Calculated properties

- 2H-InAs: DFT (r2SCAN) cell volume V 114.0 Å³, number of formula units Z 2
- LiAlH₄ [P4̄2c]: DFT (r2SCAN) volume of the unit cell (Z = 2) 170.8 Å³
- VTaNbIr [F4̄3m]: DFT (r2SCAN) unit cell volume (16 atoms) 248.9 Å³
- CsLi₂P [R3̄m]: PET-OMat-S (machine-learned potential) volume of the unit cell (hexagonal axes, 12 atoms) 311.6 Å³
- Ta₃PdPt₂ [P4/mmm]: DFT (r2SCAN) unit cell volume (Z = 1) 96.60 Å³
- α-Zn₃(BO₃)(PO₄): DFT (r2SCAN) unit cell volume 525.6 Å³, number of formula units Z 4
- Rb₅KMo₂Se₈ [P4̄2m]: DFT-PBEsol cell volume (16 atoms) 536.5 Å³
- In₂AlGa₅P₆Sb₂ [Cm]: DFT-PBEsol unit-cell volume 751.9 Å³, number of formula units Z 2
- hcp Zn [P6₃/mmc]: SevenNet-0 (machine-learned potential) unit cell volume (2 atoms) 30.95 Å³
- KCN [P63mc]: DFT (r2SCAN) unit-cell volume (6 atoms) 185.5 Å³
- Sr2Fe2O5 [Ima2]: r2SCAN+U cell volume V (Z = 4) 489.6 Å³, volume per atom 13.60 Å³
- LaOBr₃ [P2₁]: r2SCAN+rVV10 conventional cell volume 256.6 Å³, number of atoms in the cell 10
- zinc blende GaAs: DFT (r2SCAN) cell volume V (8 atoms) 182.0 Å³
- ZrPdSn [P6₃/mmc]: SevenNet-0 (machine-learned potential) unit-cell volume 116.0 Å³, number of formula units Z 2
- CuAu-I GaAlAs₂: DFT-PBE cell volume V (4 atoms) 94.61 Å³
- zinc-blende GeC [F-43m]: GFN1-xTB (tight binding) unit cell volume (Z = 4) 99.35 Å³